Computed values

Q: What does PET-OMat-S (machine-learned potential) give for ordered Mg0.5Zn0.5O (space group P-6m2) (+2% [1-100] uniaxial strain)?
A: The energy relative to the unstrained cell is 1.504 meV/atom and the uniaxial stress, positive in tension is 2.085 GPa.

Task: estimate the LAK result for cubic CeO2 (biaxial ε∥ = +1%, (001) plane).
Answer: energy relative to the unstrained cell 2.720 meV/atom and mean in-plane stress, positive in tension 3.808 GPa